r2SCAN+U gives Fe3OF5 in C2/m, No. 12 (temperature: 300 K) an upper cut-off frequency enclosing 50% of the integrated spectral thermal conductivity κ(ω) for 100 nm grains of 90 1/cm and an upper cut-off frequency enclosing 90% of the integrated spectral thermal conductivity κ(ω) for 100 nm grains of 215 1/cm.
r2SCAN gives Tl2Te3O7 in P-1, No. 2 (temperature: 300 K) an upper cut-off frequency enclosing 50% of the integrated spectral thermal conductivity κ(ω) for 100 nm grains of 46 1/cm and an upper cut-off frequency enclosing 90% of the integrated spectral thermal conductivity κ(ω) for 100 nm grains of 563 1/cm.
r2SCAN+U predicts that CrP3O9 in P21/c, No. 14 (temperature: 300 K) has an upper cut-off frequency enclosing 50% of the integrated spectral thermal conductivity κ(ω) for 100 nm grains of 89 1/cm and an upper cut-off frequency enclosing 90% of the integrated spectral thermal conductivity κ(ω) for 100 nm grains of 326 1/cm.
r2SCAN gives KGdW2O8 in C2/c, No. 15 (temperature: 300 K) an upper cut-off frequency enclosing 50% of the integrated spectral thermal conductivity κ(ω) for 100 nm grains of 62 1/cm and an upper cut-off frequency enclosing 90% of the integrated spectral thermal conductivity κ(ω) for 100 nm grains of 525 1/cm.
r2SCAN predicts that Sr2BiIn3O8 in R3m, No. 160 (temperature: 600 K) has an upper cut-off frequency enclosing 50% of the integrated spectral thermal conductivity κ(ω) for 100 nm grains of 44 1/cm and an upper cut-off frequency enclosing 90% of the integrated spectral thermal conductivity κ(ω) for 100 nm grains of 157 1/cm.
r2SCAN predicts that MgSiP2 in Pna21, No. 33 (temperature: 600 K) has an upper cut-off frequency enclosing 50% of the integrated spectral thermal conductivity κ(ω) for 100 nm grains of 89 1/cm and an upper cut-off frequency enclosing 90% of the integrated spectral thermal conductivity κ(ω) for 100 nm grains of 231 1/cm.
r2SCAN predicts that Tl3BO3 in P63/m, No. 176 (temperature: 300 K) has an upper cut-off frequency enclosing 50% of the integrated spectral thermal conductivity κ(ω) for 100 nm grains of 30 1/cm.
r2SCAN gives KNb3O8 in Cmcm, No. 63 (temperature: 300 K) an upper cut-off frequency enclosing 50% of the integrated spectral thermal conductivity κ(ω) for 100 nm grains of 87 1/cm and an upper cut-off frequency enclosing 90% of the integrated spectral thermal conductivity κ(ω) for 100 nm grains of 397 1/cm.
r2SCAN+rVV10 predicts that GaTeCl in Pnnm, No. 58 (temperature: 300 K) has an upper cut-off frequency enclosing 50% of the integrated spectral thermal conductivity κ(ω) for 100 nm grains of 45 1/cm and an upper cut-off frequency enclosing 90% of the integrated spectral thermal conductivity κ(ω) for 100 nm grains of 101 1/cm.
r2SCAN predicts that K3Lu(PO4)2 in P21/m, No. 11 (temperature: 300 K) has an upper cut-off frequency enclosing 50% of the integrated spectral thermal conductivity κ(ω) for 100 nm grains of 48 1/cm and an upper cut-off frequency enclosing 90% of the integrated spectral thermal conductivity κ(ω) for 100 nm grains of 258 1/cm.
r2SCAN+rVV10 gives MnOSe in Pnma, No. 62 (temperature: 300 K) an upper cut-off frequency enclosing 50% of the integrated spectral thermal conductivity κ(ω) for 100 nm grains of 84 1/cm and an upper cut-off frequency enclosing 90% of the integrated spectral thermal conductivity κ(ω) for 100 nm grains of 156 1/cm.
r2SCAN+rVV10 gives Cu2CdGeTe3S in Cm, No. 8 (temperature: 300 K) an upper cut-off frequency enclosing 50% of the integrated spectral thermal conductivity κ(ω) for 100 nm grains of 38 1/cm and an upper cut-off frequency enclosing 90% of the integrated spectral thermal conductivity κ(ω) for 100 nm grains of 87 1/cm.
r2SCAN+rVV10 gives Rb2NaPaTe4 in P2/m, No. 10 (temperature: 300 K) an upper cut-off frequency enclosing 50% of the integrated spectral thermal conductivity κ(ω) for 100 nm grains of 37 1/cm and an upper cut-off frequency enclosing 90% of the integrated spectral thermal conductivity κ(ω) for 100 nm grains of 79 1/cm.
r2SCAN gives Na2Ti3O7 in P21/m, No. 11 (temperature: 300 K) an upper cut-off frequency enclosing 90% of the integrated spectral thermal conductivity κ(ω) for 100 nm grains of 511 1/cm.
r2SCAN predicts that MnAlGe in Pnma, No. 62 (temperature: 600 K) has an upper cut-off frequency enclosing 50% of the integrated spectral thermal conductivity κ(ω) for 100 nm grains of 79 1/cm and an upper cut-off frequency enclosing 90% of the integrated spectral thermal conductivity κ(ω) for 100 nm grains of 167 1/cm.
r2SCAN+U predicts that TmFeO3 in Pnma (at 300 K) has an upper cut-off frequency enclosing 50% of the integrated spectral thermal conductivity κ(ω) for 100 nm grains of 76 1/cm and an upper cut-off frequency enclosing 90% of the integrated spectral thermal conductivity κ(ω) for 100 nm grains of 309 1/cm.